Calculated properties

compound; symmetry; case; method; result
MgIn2S4; P-42m; on the lattice of MgIn2Se4; PET-MAD-S 1.6 (machine-learned potential); wavenumber of the lowest-lying optical phonon at the Brillouin zone centre (negative if imaginary) 73.29 1/cm
Cr2Co3Ir3; Pm; -; r²SCAN; formation enthalpy -0.09 eV/atom